Simulation summary

Fe₂GaAl (#47) was studied in DFT (r2SCAN), where its shear modulus equals 70 GPa. TiNb₄In (#65) was studied in DFT (r2SCAN), where its shear modulus equals 52 GPa and its Young's modulus equals 140 GPa. double perovskite Ba₂LuIrO₆ was studied in DFT (r2SCAN), where its shear modulus equals 85.3 GPa, its Young's modulus equals 217 GPa, its Poisson ratio equals 0.27, its density equals 8.62 g/cm³, its hydrostatic bulk modulus equals 158 GPa and its universal anisotropy index equals 0.26. CaIn6Ga2 (C2/m) was studied in DFT (r2SCAN), where its shear modulus equals 10.7 GPa, its Young's modulus equals 29.6 GPa, its Poisson ratio equals 0.38, its density equals 6.46 g/cm³, its hydrostatic bulk modulus equals 42.5 GPa and its universal anisotropy index equals 1.2. Within DFT (r2SCAN), Sc4PdPt3 (P4/mmm) is found to have a shear modulus of 44.4 GPa, a Young's modulus of 121 GPa, a Poisson ratio of 0.36, a density of 10.2 g/cm³, a hydrostatic bulk modulus of 144 GPa and a universal anisotropy index of 0.19. RbBS3 (P21/c) was studied in DFT (r2SCAN), where its shear modulus equals 10.8 GPa, its Young's modulus equals 27.3 GPa, its Poisson ratio equals 0.26, its density equals 2.67 g/cm³, its hydrostatic bulk modulus equals 16.9 GPa and its universal anisotropy index equals 2.6. Within DFT (r2SCAN), Pd4PtAu (P4/mmm) is found to have a shear modulus of 53.9 GPa, a Young's modulus of 148 GPa, a Poisson ratio of 0.37, a density of 14.7 g/cm³, a hydrostatic bulk modulus of 190 GPa and a universal anisotropy index of 0.91. NbOI₂ (niobium oxide diiodide) (#5) was studied in r²SCAN+D4, where its shear modulus equals 18 GPa and its Young's modulus equals 43 GPa. Within r²SCAN+rVV10, TlThF₅ (#14) is found to have a shear modulus of 21 GPa and a Young's modulus of 56 GPa. Within DFT (r2SCAN), La₂IrZn (#38) is found to have a shear modulus of 10.2 GPa, a Young's modulus of 28.8 GPa, a Poisson ratio of 0.41, a density of 8.62 g/cm³, a hydrostatic bulk modulus of 51.1 GPa and a universal anisotropy index of 5.2. Within DFT (r2SCAN), Mg₃Ga₉Al₂ (#71) is found to have a shear modulus of 17.6 GPa, a Young's modulus of 48.1 GPa, a Poisson ratio of 0.37, a density of 4.92 g/cm³, a hydrostatic bulk modulus of 61.7 GPa and a universal anisotropy index of 0.69. K₂HfF₆ (potassium hexafluorohafnate) (#15) was studied in DFT (r2SCAN), where its shear modulus equals 22.8 GPa, its Young's modulus equals 59.1 GPa, its Poisson ratio equals 0.30, its density equals 4.80 g/cm³, its hydrostatic bulk modulus equals 47.2 GPa and its universal anisotropy index equals 0.65. In experiments on it, the density is 4.76 g/cm³. C₃H₉N₃O₃ (#2) was studied in r²SCAN+rVV10, where its shear modulus equals 4.9 GPa, its Young's modulus equals 13.4 GPa, its Poisson ratio equals 0.36, its density equals 1.38 g/cm³, its hydrostatic bulk modulus equals 13.6 GPa and its universal anisotropy index equals 12. Within r²SCAN+rVV10, SiSe (Cmc21) is found to have a shear modulus of 20.8 GPa, a Young's modulus of 50.7 GPa, a Poisson ratio of 0.22, a density of 3.64 g/cm³, a hydrostatic bulk modulus of 23.1 GPa and a universal anisotropy index of 3.6. Mg₂Ir₂Si (#71) was studied in DFT (r2SCAN), where its shear modulus equals 58.9 GPa, its Young's modulus equals 155 GPa, its Poisson ratio equals 0.31, its density equals 9.25 g/cm³, its hydrostatic bulk modulus equals 127 GPa and its universal anisotropy index equals 1.0. Within DFT (r2SCAN), CaTiTa3V2Co2Ru4Sb7 (R3m) is found to have a shear modulus of 59 GPa and a Young's modulus of 153 GPa.